At the r²SCAN level, Cs2NaGdH6 (Fm-3m) shows a conventional cell volume (Z = 4) of 803.2 Å³.

At the r2SCAN+rVV10 level, NiMnTe3 (R-3) shows a volume of the unit cell (hexagonal axes) of 693.9 Å³, a number of formula units Z of 6 and a volume per atom of 23.13 Å³.

At the LDA level, MgScAu2 (Fm-3m) shows a cell volume V of 279.6 Å³, a number of formula units Z of 4 and a volume per atom of 17.48 Å³.

At the SevenNet-l3i5 (machine-learned potential) level, Hf3PAs (Cmcm) (remark: doubtful: it relaxed to a cell whose proportions differ from the given one's by over 8%) shows a conventional cell volume (20 atoms) of 394.9 Å³ and a volume per atom of 19.74 Å³.

At the r²SCAN level, Sc2RhPt5 (Pbam) shows a cell volume of 249.1 Å³ and a number of atoms in the cell of 16.

According to r²SCAN, NaLiPb2S3 (Cm) has a unit-cell volume (14 atoms) of 365.3 Å³.

According to r²SCAN, AgGaTe2 (I-42d) has a conventional cell volume of 490.6 Å³, a number of formula units Z of 4 and a volume per atom of 30.66 Å³.

At the PET-OMat-S (machine-learned potential) level, LiDySe2 (R-3m) shows a unit cell volume (hexagonal axes) of 279.3 Å³ and a number of atoms in the cell of 12.

According to HSE06, Mn2OF5 (P1) has a unit cell volume (8 atoms) of 95.68 Å³.

According to PET-OMat-S (machine-learned potential), CaC6 (R-3m) has a unit cell volume (hexagonal axes) of 223.0 Å³ and a number of formula units Z of 3.

According to MACE-MPA-0 (machine-learned potential), LiCd2GaTe4 (I-4) has a cell volume of 536.1 Å³ and a number of atoms in the cell of 16.

At the PBEsol level, RuNiSi2 (P2_1) shows a unit cell volume (Z = 2) of 95.51 Å³.

According to LDA, Ga5AlP6 (P3m1) has a unit-cell volume of 236.7 Å³ and a number of formula units Z of 1.

According to rVV10, NaBa4B3N6 (Im-3m) has a conventional cell volume of 504.3 Å³, a number of atoms in the cell of 28 and a volume per atom of 18.01 Å³.

According to r2SCAN+rVV10, NiRh2Sb3 (C2/m) has a unit-cell volume (24 atoms) of 440.6 Å³ and a volume per atom of 18.36 Å³.

According to PET-OMat-S (machine-learned potential), Ta5Au (C2/m) has a unit cell volume (Z = 2) of 217.5 Å³.

According to PET-MAD-S 1.6 (machine-learned potential), Mg2Zn3Se4Te (R3m) has a volume of the unit cell (hexagonal axes) of 761.3 Å³, a number of formula units Z of 3 and a volume per atom of 25.38 Å³.

According to SevenNet-l3i5 (machine-learned potential), Ta4Zr2C3 (P31m) has a volume of the conventional unit cell (Z = 1) of 135.6 Å³.

At the vdW-DF3-opt2 level, Ba3Mg2Cu2Bi4 (P-3m1) shows a unit cell volume (11 atoms) of 349.0 Å³ and a volume per atom of 31.73 Å³.

At the PET-MAD-S 1.6 (machine-learned potential) level, Mg2ZrAg2Ga2 (C2/m) shows a unit cell volume of 265.2 Å³, a number of atoms in the cell of 14 and a volume per atom of 18.95 Å³.

At the r²SCAN level, CdHgZn3S5 (Imm2) shows a unit cell volume of 436.8 Å³ and a number of formula units Z of 2.

At the GAM level, Mg2CuAgAl2 (C2/m) shows a unit cell volume (12 atoms) of 205.5 Å³.

At the MS-PBEl level, Sc2O (Fddd) shows a unit cell volume (Z = 8) of 383.1 Å³ and a volume per atom of 15.96 Å³.

According to r2SCAN+rVV10, ZrW4O12 (P2_1/c) has a cell volume V (Z = 2) of 400.9 Å³.